We ran DFT (LDA) on tetragonal HfSe [I4_1md] (on the lattice of HfS) and found that its lowest q = 0 optical phonon frequency ν_opt (minus sign if imaginary) is 132.5 cm^-1.
We ran PET-OMat-S (machine-learned potential) on monoclinic In3AlN3Sb [Cm] and found that its lowest q = 0 optical phonon frequency ν_opt (minus sign if imaginary) is 69.26 cm^-1.